Computed values

## Hf2Se3 (P21/m)
PBEsol results
cell volume V: 220.2 Å³
number of atoms in the cell: 10

## Zr2TiNi (#123)
PET-OMat-S (machine-learned potential) results
cell volume: 72.69 Å³
number of atoms in the cell: 4

## CdHg2Zn5Te8 (#6)
PET-OMat-S (machine-learned potential) results
unit-cell volume: 513.7 Å³
number of atoms in the cell: 16

## GeSi4C5 (I-4m2)
PET-MAD-S 1.6+D3(BJ) (machine-learned potential) results
cell volume: 210.9 Å³
number of atoms in the cell: 20

## Ca2HgZnTe4 (#160)
PBEsol results
unit-cell volume (hexagonal axes): 873.7 Å³
number of formula units Z: 3

## MgO2 (Pa-3)
r²SCAN+D4 results
volume of the unit cell: 111.6 Å³
number of formula units Z: 4

## TaSiC2 (#160)
SevenNet-l3i5 (machine-learned potential) results
unit cell volume (hexagonal axes, 12 atoms): 149.0 Å³
volume per atom: 12.42 Å³

## EuMnSi (Pnma)
PBE+U results
unit-cell volume (Z = 4): 275.2 Å³
volume per atom: 22.93 Å³

## Rh8PdPt2 (C2/m)
r²SCAN results
volume of the conventional unit cell: 310.2 Å³
number of atoms in the cell: 22

## RbNiHfO4 (#44)
PBE+U results
unit cell volume (Z = 4): 566.2 Å³
volume per atom: 20.22 Å³

## RaSnCl5F (#8)
PBEsol results
cell volume: 424.0 Å³
number of atoms in the cell: 16

## LiClO4 (#62)
HSE06+D3 results
unit cell volume (Z = 4): 277.2 Å³
volume per atom: 11.55 Å³

## MgGa3ZrN5 (#160)
r²SCAN results
cell volume (hexagonal axes): 357.6 Å³
number of formula units Z: 3

## Ti2AlN (#160)
r²SCAN+D3(BJ) results
unit-cell volume (hexagonal axes): 154.4 Å³
number of formula units Z: 3
volume per atom: 12.87 Å³

## BaSrTi2O6 (Cm)
rigid-ion Morse (force field) results
remark: doubtful
volume of the conventional unit cell (20 atoms): 249.0 Å³

## ZrPtSe4 (#10)
LDA results
cell volume V: 128.9 Å³
number of atoms in the cell: 6

## LiNi2O4 (#212)
r²SCAN+U results
unit cell volume: 518.6 Å³
number of atoms in the cell: 56
volume per atom: 9.260 Å³

## Mg4ZnCdAs4 (#8)
PET-OMat-S (machine-learned potential) results
volume of the unit cell (20 atoms): 426.2 Å³

## AlIn3O6 (R3)
r²SCAN results
unit-cell volume (hexagonal axes): 345.8 Å³
number of atoms in the cell: 30
volume per atom: 11.53 Å³

## HfTa3C4 (#123)
BLYP results
unit cell volume (Z = 1): 95.39 Å³

## TaRu2Si (#123)
PBEsol results
unit cell volume: 55.17 Å³
number of formula units Z: 1
volume per atom: 13.79 Å³

## U2Nb (P6/mmm)
HSE03 results
volume of the conventional unit cell (Z = 1): 56.35 Å³
volume per atom: 18.78 Å³

## La2Zn6SnGe2 (#38)
PBEsol results
volume of the conventional unit cell: 429.1 Å³
number of formula units Z: 2

## GeI (P-3m1)
r²SCAN+rVV10 results
unit cell volume (Z = 2): 134.4 Å³

## CaAt2 (P-3m1)
rev-vdW-DF2 results
unit-cell volume (3 atoms): 129.2 Å³

## Ta3Ni11Te2 (I4/mmm)
r²SCAN results
volume of the unit cell: 457.9 Å³
number of formula units Z: 2

## TmAu3 (Pmmn)
revPBE results
cell volume V: 160.9 Å³
number of atoms in the cell: 8
volume per atom: 20.11 Å³

## NiAl (#166)
r²SCAN results
unit cell volume (hexagonal axes, Z = 3): 73.13 Å³
volume per atom: 12.19 Å³

## TaAl2 (#191)
rSCAN results
conventional cell volume (Z = 1): 48.10 Å³

## Ca2YGa6 (#191)
PBEsol results
unit cell volume (9 atoms): 186.7 Å³

## Al3C (P21/m)
r²SCAN results
unit cell volume (Z = 20): 1105 Å³
volume per atom: 13.81 Å³

## Ga8As3Sb5 (#156)
SevenNet-0 (machine-learned potential) results
volume of the unit cell (16 atoms): 442.0 Å³
volume per atom: 27.62 Å³